Simulation summary

B2S3Ti4 [P-6m2, #187] | DFT-r2SCAN | cell volume: 113.0 Å³ | number of atoms in the cell: 9
CdGe2O5 [P-1, #2] | DFT-r2SCAN | cell volume (Z = 2): 179.8 Å³
Ag2Al3 [P-3m1, #164] | DFT-PBEsol | cell volume (5 atoms): 87.48 Å³
MgSnO2 [P4mm] | PBE+D3(BJ) | cell volume (4 atoms): 68.19 Å³
In3Ga2P4Sb [Cm] | DFT-HSE06 | cell volume: 502.5 Å³ | number of atoms in the cell: 20
NbRuAs [Pnma] | DFT-PBE | cell volume (12 atoms): 186.5 Å³ | volume per atom: 15.54 Å³
PdTeTl [Pnma, #62] | DFT-r2SCAN | cell volume (Z = 4): 321.7 Å³
ClK3O4Te [P-43m, #215] | DFT-HSE06 | cell volume: 212.8 Å³ | number of formula units Z: 1
InSeZr [P4/nmm, #129] | SCAN | cell volume (6 atoms): 129.2 Å³
Fe6Ga4TiZn2 [Immm, #71] | DFT-r2SCAN | cell volume (26 atoms): 353.9 Å³ | volume per atom: 13.61 Å³
SrGd2O4 [Pnma] | DFT-r2SCAN | cell volume: 423.6 Å³ | number of atoms in the cell: 28 | volume per atom: 15.13 Å³
CNTi2 [P-3m1, #164] | GFN1-xTB (tight binding) | cell volume (Z = 1): 38.56 Å³
B2 RhZr | DFT (LDA) | cell volume: 33.77 Å³ | number of atoms in the cell: 2 | volume per atom: 16.89 Å³
CN2Ta3 [Amm2, #38] | DFT-PBEsol | cell volume: 137.4 Å³ | number of atoms in the cell: 12
BiHgI3Zn2 [Pm, #6] | DFT-r2SCAN | cell volume: 268.2 Å³ | number of formula units Z: 1
hexagonal tungsten disilicide | SevenNet-0 (machine-learned potential) | cell volume (Z = 3): 123.0 Å³
arsenic (As) [Pm-3m, #221] | DFT (LDA) | cell volume (1 atom): 19.17 Å³
O6Pb2TiV [P4/mmm, #123] | WC | cell volume (10 atoms): 118.3 Å³
delafossite silver aluminum oxide [R-3m, #166] | DFT-PBEsol | cell volume (hexagonal axes, Z = 3): 131.4 Å³
C16H18ClNO [P-1] | r2SCAN+rVV10 | cell volume: 655.6 Å³ | number of formula units Z: 2
GaN8Sc6Y [C2, #5] | PET-OMAD-S (machine-learned potential) | cell volume (32 atoms): 364.0 Å³
LiScRhSb [F-43m] | optB88-vdW | cell volume: 270.7 Å³ | number of atoms in the cell: 16
GeHfTa [Fmmm, #69] | r2SCAN+SOC | cell volume: 426.5 Å³ | number of formula units Z: 8
Hg2Te3Zn [I-4m2, #119] | PET-MAD-S 1.6 (machine-learned potential) | cell volume (12 atoms): 396.3 Å³ | volume per atom: 33.02 Å³
CdMgP4Zn4 [C2/m, #12] | SOGGA | cell volume: 343.1 Å³ | number of formula units Z: 2
Al3MoRu4 [P4/mmm, #123] | DFT-r2SCAN | cell volume (8 atoms): 109.1 Å³
molybdenum tetraboride (MoB4) [Immm, #71] | DFT-PBEsol | cell volume (10 atoms): 83.79 Å³ | volume per atom: 8.379 Å³
Ca2Ga3Sr [P4/mmm, #123] | r2SCAN+SOC | cell volume: 155.1 Å³ | number of formula units Z: 1
Ca7H12I2 [P-6, #174] | DFT-r2SCAN | cell volume (Z = 1): 307.2 Å³ | volume per atom: 14.63 Å³
stishovite (silicon dioxide) | non-SCC DFTB (tight binding) | cell volume (Z = 2): 44.88 Å³
Cu3MgO4 [P3m1, #156] | DFT-PBEsol | cell volume: 90.57 Å³ | number of atoms in the cell: 8
Ag3ScGa2Se6 [I-4] | DFT-r2SCAN | cell volume (48 atoms): 1238 Å³